Simulation summary

r2SCAN gives Zr2Si2TeSe (P4mm) an energy above hull of 9 meV/atom, a cohesive energy of 5.29 eV/atom, a states at Fermi level of 0.15 per eV per atom, an unenhanced Sommerfeld coefficient of 2.10 mJ/(mol K²), a density of 5.85 g/cm³ and a formation energy with spin-orbit coupling of -1.040 eV/atom.

PBEsol gives intermetallic NbAl$_{3}$ (R$\bar{3}$m) a mean linear thermal expansion coefficient at 300 K of 12.39 10⁻⁶/K, a mean Grüneisen parameter at 300 K of 2.013, a heat capacity at constant pressure at 300 K of 92.44 J/(mol K) and an entropy at 298.15 K of 102.72 J/(mol K).

PBEsol+DMFT gives TaMo2WN2 (P4mm) an electronic heat capacity coefficient γ of 5.640 mJ/(mol K²).

r²SCAN, harmonic, at constant volume gives C40 Ge$_{2}$Nb a harmonic heat capacity at 298 K by r2SCAN of 70.2 J/(mol K).